| crystal | symmetry | system | functional | calculated band gap in the photodiode [eV] |
|---|---|---|---|---|
| Nb3SBr6Cl | No. 8 | wavelength: 355, thickness: 2000, diameter: 50, bias: 3, gap: HSE06, bands: semilocal | HSE06, with r²SCAN's spin-orbit correction | 1.61 |